r2SCAN+rVV10 gives the rock-salt ThGe(100)/bct In(110) interface a work of separation of 1.30 J m⁻², a shortest nearest-neighbor distance across the interface of 2.99 Å and a contact potential difference of -0.31 eV.
r2SCAN+rVV10 gives Fm-3m Pt(110) on C2/c Lu2SiO5(11-1) (remark: this method failed a lab check: work of separation) a work of separation of 1.45 J m⁻².